Computed values

At the optB86b-vdW level, beta-GaS in #194 shows a unit-cell volume of 175.0 Å³ and a number of atoms in the cell of 8.
At the r²SCAN+rVV10 level, K$_{3}$NdO$_{8}$P$_{2}$ in #11 shows a unit cell volume of 393.1 Å³, a number of atoms in the cell of 28 and a volume per atom of 14.04 Å³.
According to DFT-PBE, Cu₄BN₂Cl in P4/mmm, tetragonal has a unit cell volume (8 atoms) of 100.8 Å³.
At the DFT-PBEsol level, Ag$_{2}$GeS$_{2}$Te in #36 shows a unit cell volume (24 atoms) of 583.1 Å³.
According to DFT-r2SCAN, FrAlH₂ in Cmcm, orthorhombic has a volume of the conventional unit cell (16 atoms) of 399.8 Å³ and a volume per atom of 24.99 Å³.
According to DFT-r2SCAN, Ru5Rh in C2/m has a unit cell volume of 324.5 Å³, a number of atoms in the cell of 24 and a volume per atom of 13.52 Å³.
At the MACE-MPA-0 (machine-learned potential) level, Co$_{2}$Cu$_{3}$Ta$_{3}$ in #189 shows a cell volume of 114.8 Å³ and a number of formula units Z of 1.
At the r²SCAN+rVV10 level, CaN$_{2}$Ti in #59 shows a cell volume V (Z = 2) of 105.8 Å³.